DFT results

r2SCAN gives amorphous Co76Cr12P12 (remark: a learned potential made the glass) a phonon entropy at 300 K of 3.48 k_B per atom and a zero-point energy per atom of 38.6 meV per atom.
r2SCAN+rVV10 predicts that Al29.7Mg11.2Sr7.8O27.2N24.1 glass (remark: a learned potential made the glass) has a phonon entropy at 300 K of 1.89 k_B per atom and a zero-point energy per atom of 81.9 meV per atom.
r2SCAN predicts that non-crystalline iron-boron-phosphorus (81 at.% Fe, 10 at.% B and 9 at.% P) (remark: a learned potential made the glass) has a phonon entropy at 300 K of 3.21 k_B per atom and a zero-point energy per atom of 44.2 meV per atom.
r2SCAN+rVV10 gives Si20.5B8.6Al6.8O64.1 glass (remark: a learned potential made the glass; the cells have voids) a phonon entropy at 300 K of 1.66 k_B per atom and a zero-point energy per atom of 108 meV per atom.
r2SCAN+rVV10 gives Hf22.5Mg16.3O61.2 glass (remark: a learned potential made the glass) a phonon entropy at 300 K of 2.31 k_B per atom and a zero-point energy per atom of 68.7 meV per atom.
r2SCAN+rVV10 predicts that amorphous Al50Si50 oxide (remark: a learned potential made the glass) has a phonon entropy at 300 K of 1.68 k_B per atom and a zero-point energy per atom of 98.2 meV per atom.
r2SCAN predicts that non-crystalline cobalt-boron-carbon (68 at.% Co, 22 at.% B and 10 at.% C) (remark: a learned potential made the glass) has a phonon entropy at 300 K of 2.69 k_B per atom and a zero-point energy per atom of 56.6 meV per atom.
r2SCAN+rVV10 predicts that amorphous Si50S50 (remark: a learned potential made the glass) has a phonon entropy at 300 K of 2.89 k_B per atom and a zero-point energy per atom of 55.9 meV per atom.
r2SCAN gives non-crystalline cobalt-tungsten-phosphorus (68 at.% Co, 13 at.% W and 19 at.% P) (remark: a learned potential made the glass) a phonon entropy at 300 K of 3.45 k_B per atom and a zero-point energy per atom of 39.9 meV per atom.
r2SCAN+rVV10 gives amorphous B69Si23Ca8 oxide (remark: a learned potential made the glass) a phonon entropy at 300 K of 1.66 k_B per atom and a zero-point energy per atom of 120 meV per atom.
r2SCAN+rVV10 gives Hf20.5Ta11O68.5 glass (remark: a learned potential made the glass) a phonon entropy at 300 K of 2.42 k_B per atom and a zero-point energy per atom of 69.6 meV per atom.
r2SCAN predicts that molybdenum-tungsten-silicon-boron glass (31 at.% Mo, 19 at.% W, 10 at.% Si and 40 at.% B) (remark: a learned potential made the glass) has a phonon entropy at 300 K of 2.61 k_B per atom and a zero-point energy per atom of 63.0 meV per atom.